DFT results

formula, symmetry, theory, result
As3Ga2I5Zn4, "Pmm2, no. 25", "r2SCAN, without spin-orbit coupling, at 300 K", "m*_DOS,e 0.16 m0; density of states effective mass of holes m_dh 0.72 m0"
GaO4Sb, "P21/c, no. 14", r2SCAN+rVV10, "m*_DOS,e 0.26 m0; density of states effective mass of holes m_dh 1.52 m0; minimum energy separation to the next conduction band for states near the CBM 3.93 eV; electron effective mass in the lightest direction 0.23 m0; effective electron mass m_n* in the direction of largest mass 0.30 m0; absolute CBM offset between spin channels 0.00 eV"
ZnHfN2, P3m1, r2SCAN meta-GGA, "m*_DOS,e 7.34 m0; density of states effective mass of holes m_dh 1.19 m0; minimum energy separation to the next conduction band for states near the CBM 1.72 eV; electron effective mass in the lightest direction 0.75 m0; effective electron mass m_n* in the direction of largest mass 4.23 m0; absolute CBM offset between spin channels 0.00 eV"